Simulation summary

Q: What does r2SCAN + SOC give for BiOF (Pnma)?
A: The valence spin splitting is 0.00 meV, the valence spin splitting coefficient α is 0.00 eV Å, the conduction spin splitting is 0.00 meV and the conduction spin splitting coefficient α is 0.00 eV Å.

Q: What does PBEsol give for Sc2VZn (P4/mmm) (remark: not the ground state; doubtful)?
A: The lowest optical phonon at the zone centre (negative if imaginary) is 138.8 cm⁻¹.

Task: estimate the r2SCAN result for YCo3Cu2 (P6/mmm).
Answer: states at the Fermi level 0.44 per eV per atom

Task: estimate the HSE06 result for Ba5(AsO4)3Cl (P63/m).
Answer: calculated least direct gap 6.16 eV and calculated band gap with spin-orbit coupling 6.15 eV

Q: What does r2SCAN give for La2Pd8As (Amm2)?
A: The permittivity at 633 nm (ε1) is -2.7 and the permittivity at 633 nm (ε2) is 25.

Q: What does PET-OMat-S (machine-learned potential) give for NiSnO3 (R-3)?
A: The volume is 11.5 Å³ per atom.

Q: What does vdW-DF3-opt2 give for Y3RuZn2 (P4/mmm)?
A: The energy of formation is -0.40 eV per atom.

Task: estimate the r2SCAN result for PdTi4S8 (R-3m).
Answer: colour CIELAB (L*) 68, colour CIELAB (a*) -4, colour CIELAB (b*) 0.00 and colour CIELAB (C*) 4